Computed values

Calculations on BaAu9Zn3 [C2/m] with r2SCAN, with independent particles yield a 365 nm k value of the film of 2.09 and a Re(ñ) of the film at 365 nm of 1.48.
Calculations on Li4Sn3V5O16 [P1] with r2SCAN with the gap of HSE06, with independent particles yield a 365 nm k value of the film of 0.06 and a Re(ñ) of the film at 365 nm of 2.02.